{"compound": "Nb3 V1", "space_group": "Cmcm", "system": "-3% [001] uniaxial strain", "method": "SevenNet-0 (machine-learned potential)", "energy difference ΔE with respect to the unstrained lattice [meV atom⁻¹]": 4.021, "uniaxial stress (+ tensile, − compressive) [GPa]": -2.418}
{"compound": "Mo1 Nb3 Ru2", "space_group": "P4/mmm", "system": "+1.5% [001] uniaxial strain", "method": "DFT (PBEsol)", "energy difference ΔE with respect to the unstrained lattice [meV atom⁻¹]": 2.761, "uniaxial stress (+ tensile, − compressive) [GPa]": 3.956}
{"compound": "zinc-blende InP", "space_group": "F-43m", "system": "+3.6% shear strain between [001] and [110]", "method": "r2SCAN+D3(BJ)", "energy difference ΔE with respect to the unstrained lattice [meV atom⁻¹]": 4.805, "tangential stress [GPa]": 1.684}
{"compound": "ordered AgScS₁.₅Se₀.₅", "space_group": "C2", "system": "(001)-plane biaxial strain: +1%", "method": "DFT (PBEsol)", "energy difference ΔE with respect to the unstrained lattice [meV atom⁻¹]": 0.632, "mean in-plane stress (negative in compression) [GPa]": 0.427}
{"compound": "ordered KTa₀.₅Nb₀.₅O₃", "space_group": "Cm", "system": "+2% [001] uniaxial strain", "method": "DFT (PBEsol)", "energy difference ΔE with respect to the unstrained lattice [meV atom⁻¹]": 1.636, "uniaxial stress (+ tensile, − compressive) [GPa]": 2.178}
{"compound": "Ni7Al", "space_group": "I4/mmm", "system": "+1.5% biaxial strain in the (100) plane", "method": "EAM (force field)", "energy difference ΔE with respect to the unstrained lattice [meV atom⁻¹]": 2.253, "mean in-plane stress (negative in compression) [GPa]": 1.964}
{"compound": "Al5 As2 Bi1 P2", "space_group": "R3m", "system": "(0001)-plane biaxial strain: -0.5%", "method": "HSE06 hybrid DFT", "energy difference ΔE with respect to the unstrained lattice [meV atom⁻¹]": 0.633, "mean in-plane stress (negative in compression) [GPa]": -0.822}
{"compound": "Pt2 Sr1 Zn3", "space_group": "P6/mmm", "system": "shear strain of +3.38% between the [11-20] and [1-100] directions", "method": "PET-MAD-S 1.6 (machine-learned potential)", "energy difference ΔE with respect to the unstrained lattice [meV atom⁻¹]": 2.603, "tangential stress [GPa]": 1.312}
{"compound": "ordered Ga₀.₂₅Al₀.₇₅N", "space_group": "P-4m2", "system": "(100)-plane biaxial strain: +1%", "method": "r2SCAN meta-GGA", "energy difference ΔE with respect to the unstrained lattice [meV atom⁻¹]": 2.952, "mean in-plane stress (negative in compression) [GPa]": 4.577}
{"compound": "Cd1 Cl6 Rb1 Sb1", "space_group": "P312", "system": "(0001)-plane biaxial strain: +2.4%", "method": "MACE-MPA-0 (machine-learned potential)", "energy difference ΔE with respect to the unstrained lattice [meV atom⁻¹]": 3.524, "mean in-plane stress (negative in compression) [GPa]": 0.694}
{"compound": "alpha-quartz SiO2", "space_group": "P3221", "system": "+6.75% shear strain between [1-100] and [0001]", "method": "PET-OMAD-S (machine-learned potential)", "energy difference ΔE with respect to the unstrained lattice [meV atom⁻¹]": 10.23, "tangential stress [GPa]": 3.829}
{"compound": "C1 Mn3 Zn1", "space_group": "Pm-3m", "system": "(110)-plane biaxial strain: +2.4%", "method": "r2SCAN meta-GGA", "remark": "doubtful", "energy difference ΔE with respect to the unstrained lattice [meV atom⁻¹]": 12.09}
{"compound": "BeHg3S4", "space_group": "I-42m", "system": "+1% biaxial strain in the (001) plane, other dimensions held", "method": "PET-OMAD-S (machine-learned potential)", "energy difference ΔE with respect to the unstrained lattice [meV atom⁻¹]": 1.891, "mean in-plane stress (negative in compression) [GPa]": 1.361}
{"compound": "ordered MgS₀.₄Te₀.₆", "space_group": "I-4m2", "system": "shear strain of +1.8% between the [110] and [001] directions", "method": "r2SCAN+D3(BJ)", "energy difference ΔE with respect to the unstrained lattice [meV atom⁻¹]": 0.597, "tangential stress [GPa]": 0.386}
{"compound": "Pb7 S1 Se4 Te2", "space_group": "R-3m", "system": "+1.6% [11-20] uniaxial strain", "method": "PET-OMat-S (machine-learned potential)", "energy difference ΔE with respect to the unstrained lattice [meV atom⁻¹]": 1.031, "uniaxial stress (+ tensile, − compressive) [GPa]": 0.680}
{"compound": "Ga1 Pt2 Sb1 Zr2", "space_group": "I-42d", "system": "+1.6% [110] uniaxial strain", "method": "r2SCAN meta-GGA", "energy difference ΔE with respect to the unstrained lattice [meV atom⁻¹]": 2.899, "uniaxial stress (+ tensile, − compressive) [GPa]": 2.810}
{"compound": "Al2 In1 N3", "space_group": "Imm2", "system": "(010)-plane biaxial strain: +1%", "method": "vdW-DF-cx", "energy difference ΔE with respect to the unstrained lattice [meV atom⁻¹]": 2.588, "mean in-plane stress (negative in compression) [GPa]": 3.555}
{"compound": "K2NiF4-type Ba₂SnO₄", "system": "shear strain of +4.5% between the [001] and [100] directions", "method": "MS1", "energy difference ΔE with respect to the unstrained lattice [meV atom⁻¹]": 4.884, "tangential stress [GPa]": 2.016}
{"compound": "Hf1 O2", "space_group": "P4₂/nmc", "system": "shear strain of +1.8% between the [001] and [110] directions", "method": "r2SCAN meta-GGA", "energy difference ΔE with respect to the unstrained lattice [meV atom⁻¹]": 0.204, "tangential stress [GPa]": 0.329}
{"compound": "antiperovskite Sr₃PbO", "system": "(110)-plane biaxial strain: -1%", "method": "HSE06 hybrid DFT", "energy difference ΔE with respect to the unstrained lattice [meV atom⁻¹]": 1.976, "mean in-plane stress (negative in compression) [GPa]": -1.240}
{"compound": "In1 O3 Sn1", "space_group": "P-31m", "system": "(0001)-plane biaxial strain: -1.6%", "method": "PBEsol+D3", "energy difference ΔE with respect to the unstrained lattice [meV atom⁻¹]": 4.383, "mean in-plane stress (negative in compression) [GPa]": -2.539}
{"compound": "Al1 Ga1 O2 S2 Zn1", "space_group": "C2", "system": "(001) biaxial strain, ε∥ = +2%, ε⊥ = 0", "method": "DFT-LDA", "energy difference ΔE with respect to the unstrained lattice [meV atom⁻¹]": 7.963, "mean in-plane stress (negative in compression) [GPa]": 3.857}
{"compound": "ReO3-type CaZrF₆", "system": "(001)-plane biaxial strain: +1.6%", "method": "AM05", "energy difference ΔE with respect to the unstrained lattice [meV atom⁻¹]": 5.054, "mean in-plane stress (negative in compression) [GPa]": 2.455}
{"compound": "Be3 Mg1 Se4", "space_group": "P-43m", "system": "(001)-plane biaxial strain: -3%", "method": "PET-OMat-S (machine-learned potential)", "energy difference ΔE with respect to the unstrained lattice [meV atom⁻¹]": 11.94, "mean in-plane stress (negative in compression) [GPa]": -3.362}